Computed values

- BaSrCuO3 (space group Pmmn): DFT-PBE (remark: doubtful) magnetic moment 0.22 μB/formula unit
- Ba2Sr2Ir2O9 (space group P-3m1): DFT-HSE06 (remark: another spin order may be lower) total magnetic moment 4.00 μB per formula unit
- PHF2 (space group Cm): r²SCAN+D4 net magnetic moment 0.00 μB per formula unit
- Ti3NbC4 (space group Cmmm): DFT-r2SCAN magnetic moment 0.00 μB per formula unit
- ZrNbO4F (space group Cc): DFT-r2SCAN net moment per formula unit 0.00 μB
- TiV3O6 (space group R3): DFT-PBEsol (remark: other calculations of this phase find no net moment) net moment 3.45 μB per formula unit
- LaYRu6Sn4 (space group P6/mmm): WC (remark: another spin order may be lower) net magnetic moment 1.36 μB per formula unit
- K2PtAs2 (space group Cmcm): optB86b-vdW magnetic moment 0.00 μB/formula unit